Formula, Symmetry, Functional, Result
ScPbPBr2, P-6m2, r²SCAN+rVV10, cell volume (Z = 1) 182.3 Å³
tetragonal TiRh, P4/mmm, r²SCAN-L, volume of the unit cell (Z = 1) 29.83 Å³
orthorhombic ordered HgS0.25Te0.75, Pmm2, DFT-r2SCAN, cell volume (8 atoms) 263.5 Å³; volume per atom 32.94 Å³
PdAsS, P213, DFT-r2SCAN, unit cell volume 215.2 Å³; number of formula units Z 4
orthorhombic LiTiMoO4, Cmcm, r²SCAN+U, conventional cell volume 323.7 Å³; number of formula units Z 4; volume per atom 11.56 Å³
orthorhombic Sb2SeSI2, Pmc21, PET-MAD-S 1.6+D3(BJ) (machine-learned potential), unit cell volume 371.9 Å³; number of formula units Z 2; volume per atom 30.99 Å³
orthorhombic KCuCdF6, Imma, DFT-r2SCAN, unit cell volume (36 atoms) 517.0 Å³; volume per atom 14.36 Å³
orthorhombic Sn2HfSiO8, Cmm2, SevenNet-0 (machine-learned potential), unit-cell volume 273.0 Å³; number of atoms in the cell 24
SnPb2Cd2S5, Cm, PET-MAD-S 1.6+D3(BJ) (machine-learned potential), unit cell volume 468.4 Å³; number of atoms in the cell 20; volume per atom 23.42 Å³
Ba2NbSnO6, Fm-3m, DFT-r2SCAN, unit cell volume (40 atoms) 597.1 Å³
trigonal SrMgAg2Ga2, P-3m1, DFT-HSE06, unit cell volume 134.3 Å³; number of formula units Z 1
rhombohedral LiAlNb2Se4Cl3, R3, optB86b-vdW, volume of the conventional unit cell (hexagonal axes) 1577 Å³; number of atoms in the cell 66; volume per atom 23.89 Å³